Compound & Space group & Functional & Result \\
\hline
Sn3PtS4Se2Te2 & #1 & HSE06+D3(BJ) & unit cell volume 279.3 Å³; number of atoms in the cell 12 \\
NiMnO2 & #51 & r2SCAN+U & unit cell volume 80.40 Å³; number of formula units Z 2 \\
GaY2BP4 & #6 & PET-OMat-S (machine-learned potential) & unit cell volume 156.3 Å³; number of formula units Z 1 \\
GeN & #166 & DFT-r2SCAN & unit cell volume (hexagonal axes) 162.0 Å³; number of atoms in the cell 12 \\
L12 CrPt3 & - & DFT-PBEsol & unit cell volume 57.51 Å³; number of atoms in the cell 4 \\
B33 ZrNi & #63 & PET-OMat (a learned potential that was trained on PBE), at its own relaxed structure and not DFT's & unit cell volume 133.5 Å³; number of formula units Z 4 \\
ZnCd2Ge3As6 & #5 & PET-MAD-S 1.6 (machine-learned potential) & unit cell volume 587.3 Å³; number of atoms in the cell 24 \\
AlIn3Te4 & #97 & DFT-PBEsol & unit cell volume 465.5 Å³; number of formula units Z 2 \\
MgHg3Se4 & #121 & r2SCAN+rVV10 & unit cell volume 451.2 Å³; number of formula units Z 2 \\
CsAgH2 & #15 & DFT-r2SCAN & unit cell volume 357.9 Å³; number of atoms in the cell 16 \\
La2AgPb & #225 & r2SCAN+rVV10 & unit cell volume (16 atoms) 476.1 Å³ \\
EuAl(BO3)2 & #148 & DFT-r2SCAN & unit cell volume (hexagonal axes) 301.5 Å³; number of formula units Z 3 \\
β-K2CO3 & - & PET-OMat-S (machine-learned potential) & unit cell volume 397.5 Å³; number of atoms in the cell 24 \\
MoWNi4Si6 & #6 & optPBE-vdW & unit cell volume 159.3 Å³; number of atoms in the cell 12 \\
Ba2ZrSnO6 & #225 & DFT-PBE & unit cell volume (Z = 4) 592.7 Å³ \\
InSbTe2 & R-3m & r2SCAN+rVV10 & unit cell volume (hexagonal axes) 376.0 Å³; number of formula units Z 3 \\